Calculated properties

Formula & Symmetry & experiment & Method & Result \\
\hline
SnTe & R3m & SnTe (Fm-3m): band gap 0.18 eV & DFT (r2SCAN) & computed smallest valence-to-conduction band gap at the same k-point 0.335 eV \\
ZrHg3SnTe & P4/nmm & - & DFT (r2SCAN) & V/N 26.2 Å^3/atom \\